Calculated properties

hexagonal Y₃IrPt₂Sn₃ (No. 189) by r2SCAN meta-GGA -> elastic constant (C11) 199 GPa, elastic constant (C12) 74.0 GPa, elastic constant (C13) 102 GPa, elastic constant (C33) 152 GPa, elastic constant (C44) 63.6 GPa
monoclinic CsGaSb₂ (No. 15) by r2SCAN+rVV10 -> quadrupole coupling size (Ga) 5.52 MHz, highest NQR line (Ga) 3.13 MHz, field gradient Vzz (Sb) 25.5 ×10²¹ V/m², field gradient's asymmetry (Sb) 0.84, quadrupole coupling size (Sb) 335 MHz, highest NQR line (Sb) 90.8 MHz